We ran DFT-r2SCAN on BaLuHO2 (P3221) and found that its conventional cell volume is 236.5 Å³, its number of formula units Z is 3 and its volume per atom is 15.77 Å³.
We ran DFT-PBEsol on C$_{5}$Hf$_{2}$NbTa$_{2}$ (Imm2, No. 44) and found that its volume of the conventional unit cell (20 atoms) is 229.3 Å³.
When 2H-barium nickelate (P6₃/mmc) is calculated with r2SCAN+rVV10, the unit-cell volume (Z = 2) is 130.2 Å³.
We ran DFT-PBEsol on Cd5S2SeTe2 (R3m) and found that its unit cell volume (hexagonal axes) is 873.7 Å³ and its number of formula units Z is 3.
We ran MACE-MPA-0 (machine-learned potential) on O$_{6}$PbSnSrTi (P4/mmm, No. 123) and found that its cell volume (20 atoms) is 263.0 Å³ and its volume per atom is 13.15 Å³.
When PdPt$_{7}$Zr (Fmm2, No. 42) is calculated with DFT-PBEsol, the unit cell volume (36 atoms) is 553.2 Å³.
When Cu$_{2}$SSnTe$_{2}$ (Cmc2$_{1}$, No. 36) is calculated with DFT-r2SCAN, the unit-cell volume is 614.4 Å³, the number of formula units Z is 4 and the volume per atom is 25.60 Å³.
When Fe$_{5}$MnTi$_{6}$ (Immm, No. 71) is calculated with DFT-r2SCAN, the unit-cell volume (24 atoms) is 305.0 Å³ and the volume per atom is 12.71 Å³.